- Cu2GeSe3 (Cc): HSE cell volume (Z = 4) 524.6 Å³